DFT results

compound, symmetry, functional, result
YRu2B2, Fddd, DFT-r2SCAN, shortest Ru–B bond length 2.05 angstrom; shortest Y–B bond length 2.77 angstrom
Pd₃Rb₂Se₄, "Fmmm, no. 69", r²SCAN+rVV10, shortest Pd–Se bond length 2.47 angstrom; shortest Rb–Se bond length 3.58 angstrom
Li3Dy2TmSe6, C2/m, DFT-r2SCAN, shortest Li–Se bond length 2.82 angstrom; shortest Tm–Se bond length 2.82 angstrom; shortest Dy–Se bond length 2.85 angstrom
Rb3Pb2PaS6, C2/m, r²SCAN+rVV10, shortest Pa–S bond length 2.67 angstrom; shortest Pb–S bond length 2.97 angstrom; shortest Rb–S bond length 3.25 angstrom